formula & space group & case & method & remark & E − E(FM start) [meV per Co atom] \\
\hline
orthorhombic Co3Ga2Ge & Cmmm & no spin & BEEF-vdW & doubtful: it includes the strain energy of another functional's geometry & 37.78 \\